Formula	Symmetry	Theory	CIE 1976 lightness	CIELAB a*	Yellowness (b*)	C*
InSn3	P21/m, #11	r2SCAN	93	0.00	0.00	0.00
AgLa2Zn3	Fmmm, #69	r2SCAN	85	-3	10	10
AuCuHf2	P4mm, #99	r2SCAN	77	-1	-4	4
AuGa2Ni2	P4/mbm, #127	r2SCAN	79	-1	3	3
AuNi2Sn	Pmmn, #59	r2SCAN	71	2	-1	2
Ag3Au4Ba2In	P-4m2, #115	r2SCAN	84	1	2	2
Ca4LaPd5	P4/mmm, #123	r2SCAN	82	-2	16	16
Nb4S2Se2Ta	C2/m, #12	r2SCAN	77	0.00	3	3
GeNi5Sb	P4/mmm, #123	r2SCAN	80	-2	12	12
AgCa3Zn2	P4/mmm, #123	r2SCAN	74	11	-5	12
Pd3Rh	I4/mmm, #139	r2SCAN	89	-1	3	3
Au4CuMg2Sn	R-3m, #166	r2SCAN	89	-1	1	2
AuNb4Ta5	P4/mmm, #123	r2SCAN	77	3	4	5
BHf2Sb	P63/mmc, #194	r2SCAN	79	-4	14	14
Ga3Ge2La3Pd	P-62m, #189	r2SCAN	80	0.00	3	3
AgAu3Mg2Y3	Amm2, #38	r2SCAN	83	-3	4	5
Nb2Rh5Si	Pbam, #55	r2SCAN	79	0.00	-1	1
MgPd4Pt3	C2/m	r2SCAN	85	1	3	4
Y2Cu4Zn5	Immm	r2SCAN	85	-2	14	14
CaSc5Se6	C2/m	r2SCAN	56	33	38	51
SrSb5	C2/m	r2SCAN+rVV10	87	-1	-1	2
perovskite-type BDyRh3	-	r2SCAN	79	3	-7	8
BS3Y4	Cmmm, #65	r2SCAN	61	8	14	16
Ca2Zn5Sn	Cmcm	r2SCAN	81	-2	3	4
Ca2PdZn16	R3m	r2SCAN	85	1	0.00	1
SrCu4Sn2	I4/mcm	r2SCAN	76	1	-2	2
IrTi6Zn	Pm-3, #200	r2SCAN	81	1	7	7
CrCoH	Pmma	r2SCAN	82	0.00	-2	2
BaPt2Y	P4/mmm, #123	r2SCAN	76	1	-3	3
CeCr2Si2C	P4/mmm	r2SCAN	73	2	1	2
GaGeLa2	Amm2, #38	r2SCAN	75	0.00	-2	2
Au3Cu4In	Pmma, #51	r2SCAN	87	3	12	13